Computed values

We ran r²SCAN on a (001) slab of Ba$_3$OTe$_2$ [Pnma, No. 62] (remark: on (001), next to Ba and O) and found that its r2SCAN H$_2$(g) dissociative chemisorption barrier is 0.17 eV, its r2SCAN activation energy for dissociation of adsorbed H$_2$ is 0.26 eV, its DFT-r2SCAN transition-state energy for bond cleavage in H$_2$ is 0.17 eV and its final-state energy for H$_2$ dissociation onto adjacent sites (r2SCAN) is 0.06 eV.